First-principles data

| Formula | Space group | Method | Unit cell volume [Å³] | Number of atoms in the cell |
|---|---|---|---|---|
| SSe₃Sn₃Te₂ | P3m1 | r²SCAN+rVV10 | 250.0 | 9 |
| IK₃O | Pm3̄m | r²SCAN+rVV10 | 144.7 | 5 |